Na2ZnF4 [Pbam] / PET-MAD corrected by r2SCAN, by thermodynamic integration / temperature of fusion (T_fus) 872 K / enthalpy of fusion from a DFT-corrected potential 67.9 kJ/mol / volume change on melting (DFT-corrected potential) 11.8 %
CsIn3O5 [Pnma] / PET-MAD corrected by r2SCAN, by thermodynamic integration / temperature of fusion (T_fus) 1768 K / enthalpy of fusion from a DFT-corrected potential 162.0 kJ/mol / volume change on melting (DFT-corrected potential) 16.2 %
Ho2NiAl3 [R-3m] / PET-OMat corrected by r2SCAN, by thermodynamic integration / temperature of fusion (T_fus) 1249 K / enthalpy of fusion from a DFT-corrected potential 103.2 kJ/mol / volume change on melting (DFT-corrected potential) 8.2 %
SrIn2O4 [Pnma] / PET-MAD corrected by r2SCAN, by thermodynamic integration / temperature of fusion (T_fus) 1813 K / enthalpy of fusion from a DFT-corrected potential 133.7 kJ/mol / volume change on melting (DFT-corrected potential) 16.3 %
Ruddlesden–Popper Sr3Ti2O7 [I4/mmm] / PET-MAD corrected by r2SCAN, by thermodynamic integration / temperature of fusion (T_fus) 1824 K / enthalpy of fusion from a DFT-corrected potential 223 kJ/mol / volume change on melting (DFT-corrected potential) 30.5 %
Ni2In3 [P-3m1] / PET-OMat corrected by r2SCAN, by thermodynamic integration / temperature of fusion (T_fus) 1142 K / enthalpy of fusion from a DFT-corrected potential 102.5 kJ/mol / volume change on melting (DFT-corrected potential) 8.0 %
wolframite-type ScTaO4 / PET-MAD corrected by r2SCAN, by thermodynamic integration / temperature of fusion (T_fus) 2002 K / enthalpy of fusion from a DFT-corrected potential 122.4 kJ/mol / volume change on melting (DFT-corrected potential) 11.1 %; vs expt.: melting point = 2300 °C
HoAl [Pbcm] / PET-OMat corrected by r2SCAN, by thermodynamic integration / temperature of fusion (T_fus) 1474 K / enthalpy of fusion from a DFT-corrected potential 35.8 kJ/mol / volume change on melting (DFT-corrected potential) 5.0 %; vs expt.: melting point = 1115 °C (incongruent (peritectic decomposition))